r²SCAN+rVV10 run on orthorhombic GeSe(100) on top of tetragonal Nd₂O₂Te(101) finished: ideal work of separation = 0.680 J/m^2, minimum interfacial distance = 1.81 angstrom, interfacial dipole = 1.48 eV
r²SCAN+rVV10 run on bcc Ta(100) on top of cubic ScN(100) (remark: this method failed a lab check: work of separation) finished: ideal work of separation = 3.95 J/m^2